Computed values

Crystal  Space group  System  Theory  Remark  Result
cubic Mg3NiO4 (magnesium nickel oxide)  Pm-3m, #221  temperature: 300  r²SCAN+U  without scattering by spins  lattice thermal conductivity in its best direction at 300 K by the Boltzmann equation in r2SCAN+U 39.13 W/(m K); mean lattice thermal conductivity with one isotope of each element at 300 K by the Boltzmann equation in r2SCAN+U 41.34 W/(m K); lattice thermal conductivity along a at 300 K by the Boltzmann equation in r2SCAN+U 39.13 W/(m K); lattice thermal conductivity along b at 300 K by the Boltzmann equation in r2SCAN+U 39.13 W/(m K); lattice thermal conductivity along c at 300 K by the Boltzmann equation in r2SCAN+U 39.13 W/(m K)
rhombohedral MgNiO3 (magnesium nickel oxide)  R-3, #148  temperature: 300  r²SCAN+U  -  lattice thermal conductivity in its best direction at 300 K by the Boltzmann equation in r2SCAN+U 27.31 W/(m K); mean lattice thermal conductivity with one isotope of each element at 300 K by the Boltzmann equation in r2SCAN+U 25.14 W/(m K); share of the heat-carrying phonons' scattering that is by four-phonon collisions at 300 K by the Boltzmann equation in r2SCAN+U 3.5 %; free path beyond which half of the heat is carried at 300 K by the Boltzmann equation in r2SCAN+U 60.1 nm; lattice thermal conductivity along a at 300 K by the Boltzmann equation in r2SCAN+U 27.31 W/(m K); lattice thermal conductivity along b at 300 K by the Boltzmann equation in r2SCAN+U 27.31 W/(m K)